Simulation summary

PET-OMat-S (machine-learned potential) run on In4P3Sb in R3m finished: formation energy = -0.2 eV per atom
r2SCAN run on HfTa₂C₃ in No. 71 finished: bulk modulus = 309 GPa
r2SCAN with HSE06 band edges run on barytocalcite BaCa(CO₃)₂, substitutional Li impurity at the Ca site, at the chemical potential limit most favorable to the defect (remark: further charges may be stable) finished: formation energy with Fermi level in mid gap = -0.64 eV
r2SCAN shifted to the HSE06 gap run on SrAg₂GaF₈ in No. 10 finished: refractive index at 589 nm (along b) = 0.87, refractive index at 589 nm (at 7° from a) = 1.54, refractive index at 589 nm (nearly perpendicular to the ab plane) = 1.69
r2SCAN run on CaFePN in No. 129 finished: magnetisation = 0.31 T, spin polarisation at Fermi level = -55 %
r2SCAN run on Sc₁₁Ge₁₀ in No. 139, 600 K (remark: metallic, and in good metals electrons carry most of the heat; the lattice part leaves out scattering by electrons, so may be too high) finished: lattice thermal conductivity = 1.2 W/(m K), isotopically pure lattice thermal conductivity = 1.2 W/(m K), lattice thermal conductivity in 100 nm grains = 1.1 W/(m K), lattice thermal diffusivity = 0.58 mm²/s, isochoric heat capacity = 2.12 MJ/(m³ K), heat capacity weighted anharmonic linewidth percent of frequency = 3.0
HSE06 with spin–orbit coupling run on C6H6KNaO7 in P-1, holes finished: Seebeck coefficient at 900 K (doping 1e+18 per cm³) = 786 μV/K, Seebeck coefficient at 900 K (doping 1e+19 per cm³) = 588 μV/K, Seebeck coefficient at 900 K (doping 1e+20 per cm³) = 389 μV/K, Seebeck coefficient at 900 K (doping 1e+21 per cm³) = 187 μV/K
r2SCAN run on CaPd3 in R-3m finished: states at the Fermi level per eV per atom of its element (Ca 3d) = 0.11, states at the Fermi level per eV per atom of its element (Pd 4d) = 0.85
optB88-vdW run on fluorite-type AuIn₂ finished: isotropic shear modulus = 16.4 GPa, isotropic Young's modulus = 44.5 GPa, isotropic Poisson's ratio = 0.361, elastic constant C11 = 74.2 GPa, elastic constant C12 = 43.0 GPa, elastic constant C13 = 43.0 GPa
r2SCAN run on WMo in No. 65 finished: rms displacement along one axis at 298 K (W) = 0.047 Å, rms displacement along one axis at 298 K (Mo) = 0.049 Å
r2SCAN run on NaBiS₂ in No. 166 finished: shear modulus = 28 GPa, Young's modulus = 69 GPa
PBEsol run on Sr₂CuInO₃S in No. 129, (001) in-plane biaxial strain of +1.6% (remark: without LO-TO splitting) finished: highest zone-center phonon frequency = 606 cm⁻¹